First-principles data

formula & symmetry & method & resistivity times mean free path along worst axis [×10⁻¹⁶ Ω m²] \\
\hline
La$_2$MgIn$_8$ & P4/mmm & DFT (r2SCAN) & 16.7 \\